First-principles data

Calculations on Al$_2$CuRh$_4$Ni (P4/mmm) with r²SCAN yield an ε$_1$ at 633 nm of -2.1 and an ε$_2$ at 633 nm of 27.
Calculations on Zr$_2$HfScAs$_4$ (P2/m) with r²SCAN yield an ε$_1$ at 633 nm of 3.7 and an ε$_2$ at 633 nm of 9.2.
Calculations on AlIr$_2$TaSr (I$\bar{4}$m2) with r²SCAN yield an ε$_1$ at 633 nm of 9.0 and an ε$_2$ at 633 nm of 17.
Calculations on OsTm$_3$ (Pnma) with r²SCAN yield an ε$_1$ at 633 nm of 3.8 and an ε$_2$ at 633 nm of 20.
Calculations on Pd4Cu5 (Immm) with r²SCAN yield an ε$_1$ at 633 nm of -9.8 and an ε$_2$ at 633 nm of 16.
With r²SCAN, we obtain for Mo$_6$SnSe$_8$ Chevrel phase an ε$_1$ at 633 nm of 15 and an ε$_2$ at 633 nm of 12.
With r²SCAN, we obtain for Sc$_2$SiSe (Cmcm) an ε$_1$ at 633 nm of 3.7 and an ε$_2$ at 633 nm of 12.
With r²SCAN, we obtain for Pd$_7$Co (I4/mmm) an ε$_1$ at 633 nm of -17 and an ε$_2$ at 633 nm of 21.
With r2SCAN+rVV10, we obtain for Pt$_4$PdTe$_8$ (R$\bar{3}$m) an ε$_1$ at 633 nm of -3.6 and an ε$_2$ at 633 nm of 20.
Calculations on tetragonal FeMnAs with r²SCAN yield an ε$_1$ at 633 nm of 3.6 and an ε$_2$ at 633 nm of 22.
Calculations on Ti4MoSe4 (I4/m) with r²SCAN yield an ε$_1$ at 633 nm of 1.3 and an ε$_2$ at 633 nm of 19.
With r²SCAN, we obtain for Bi$_3$In$_{12}$Mg (P4/mmm) an ε$_1$ at 633 nm of -30 and an ε$_2$ at 633 nm of 21.
Calculations on NiGe (P6/mmm) with r²SCAN yield an ε$_1$ at 633 nm of -7.7 and an ε$_2$ at 633 nm of 16.
With r²SCAN, we obtain for Sr2CuGe3 (Fmmm) an ε$_1$ at 633 nm of 11 and an ε$_2$ at 633 nm of 18.
With r²SCAN, we obtain for Cu$_5$NiSc$_6$ (Cmmm) an ε$_1$ at 633 nm of -2.3 and an ε$_2$ at 633 nm of 6.6.
Calculations on Sn$_3$Th$_5$ (P6$_3$/mcm) with r²SCAN yield an ε$_1$ at 633 nm of -1.5 and an ε$_2$ at 633 nm of 23.
With r²SCAN, we obtain for Ti6InAl (P-6m2) an ε$_1$ at 633 nm of 2.4 and an ε$_2$ at 633 nm of 25.
Calculations on In$_2$La$_6$CO (Fm$\bar{3}$m) with r²SCAN yield an ε$_1$ at 633 nm of -4.1 and an ε$_2$ at 633 nm of 19.
Calculations on Pd$_3$Ge (Pm$\bar{3}$m) with r²SCAN yield an ε$_1$ at 633 nm of -2.9 and an ε$_2$ at 633 nm of 49.
With r²SCAN, we obtain for RhCeSi$_3$ (I4mm) an ε$_1$ at 633 nm of -0.45 and an ε$_2$ at 633 nm of 25.
Calculations on Sn$_3$Rh$_2$NiSc$_2$La (Amm2) with r²SCAN yield an ε$_1$ at 633 nm of 4.6 and an ε$_2$ at 633 nm of 22.
With r2SCAN+rVV10, we obtain for BiYSr (I4/mmm) an ε$_1$ at 633 nm of 9.1 and an ε$_2$ at 633 nm of 4.4.
With r²SCAN, we obtain for Cu$_4$YCa (Imm2) an ε$_1$ at 633 nm of -11 and an ε$_2$ at 633 nm of 15.
Calculations on ZnMgSr$_3$ (Cmcm) with r²SCAN yield an ε$_1$ at 633 nm of -7.0 and an ε$_2$ at 633 nm of 5.9.
Calculations on In$_3$Zr$_2$Mg$_3$ (Pmmm) with r²SCAN yield an ε$_1$ at 633 nm of 3.9 and an ε$_2$ at 633 nm of 22.
Calculations on In$_3$Ag$_2$Sr$_2$ (C2/m) with r²SCAN yield an ε$_1$ at 633 nm of -11 and an ε$_2$ at 633 nm of 16.
With r²SCAN, we obtain for Y3NiSn7 (Amm2) an ε$_1$ at 633 nm of -5.8 and an ε$_2$ at 633 nm of 24.
With r²SCAN, we obtain for GaRhCoZr (F$\bar{4}$3m) an ε$_1$ at 633 nm of 13 and an ε$_2$ at 633 nm of 15.
With r²SCAN, we obtain for KB$_6$ (Pm$\bar{3}$m) an ε$_1$ at 633 nm of -1.2 and an ε$_2$ at 633 nm of 0.48.
With r²SCAN, we obtain for Ir$_2$HfSc$_2$ (P$\bar{3}$m1) an ε$_1$ at 633 nm of 13 and an ε$_2$ at 633 nm of 23.
Calculations on Ga$_2$RhMg (P2$_1$/c) with r²SCAN yield an ε$_1$ at 633 nm of 6.1 and an ε$_2$ at 633 nm of 23.
Calculations on RhYBa$_2$O$_6$ (Fm$\bar{3}$m) with r²SCAN yield an ε$_1$ at 633 nm of 2.3 and an ε$_2$ at 633 nm of 6.1.